Calculated properties

amorphous Si77Mg23 oxide by r2SCAN+rVV10 (remark: a learned potential made the glass) => S_vib(300 K) 1.76 k_B per atom, zero-point energy 99.1 meV/atom
a-Ta₁₃.₄Zr₁₁.₈Ti₅.₉O₆₈.₉ by r2SCAN+rVV10 (remark: a learned potential made the glass) => S_vib(300 K) 2.30 k_B per atom, zero-point energy 71.4 meV/atom
a-Bi₂₄.₂Pb₁₉.₈O₅₆ by r2SCAN+rVV10 (remark: a learned potential made the glass; the cells have voids) => S_vib(300 K) 3.93 k_B per atom, zero-point energy 44.2 meV/atom
amorphous Ge32Sb32Se36 by r2SCAN+rVV10 (remark: a learned potential made the glass) => S_vib(300 K) 5.09 k_B per atom, zero-point energy 24.2 meV/atom